Ca4PdAu2Ag (R-3m, No. 166) / GGA-PBEsol / volume per atom 22.6 Å3/atom
Ta2WTc (Fm-3m, No. 225) / r²SCAN / rms electron velocity at the Fermi level 7.55 10⁵ m/s
InSbS4 (Imma, No. 74) / r²SCAN / √⟨u_a²⟩ of In at 298 K 0.112 Å / root mean square displacement (RMSD) of In along the crystallographic b axis at 298 K 0.104 Å / rms thermal displacement of In atoms parallel to c at 298 K 0.109 Å / √⟨u_a²⟩ of Sb at 298 K 0.084 Å / root mean square displacement (RMSD) of Sb along the crystallographic b axis at 298 K 0.105 Å / rms thermal displacement of Sb atoms parallel to c at 298 K 0.095 Å
In (101)/PbF2 (111) (fluorite structure) / r2SCAN+rVV10 / interface distance d_int 2.57 Å